Calculated properties

C9H8AgN5O3S2 (P21)
functional: r2SCAN+rVV10
m$_{e}$* (DOS): 17 mₑ
effective DOS N$_{c}$ (T = 300 K): 1.7e+21 cm⁻³
ΔE to next CB: 0.00 eV
hole effective mass m$_{p}$*: 7.9 mₑ
density of states effective mass of holes: 6.1 mₑ
effective density of states for holes at room temperature: 3.8e+20 cm⁻³

LaSbO$_{4}$ (P2$_{1}$/c)
functional: r2SCAN
m$_{e}$* (DOS): 0.65 mₑ
effective DOS N$_{c}$ (T = 300 K): 1.3e+19 cm⁻³
ΔE to next CB: 1.63 eV
hole effective mass m$_{p}$*: 4.3 mₑ
density of states effective mass of holes: 6.0 mₑ
effective density of states for holes at room temperature: 3.7e+20 cm⁻³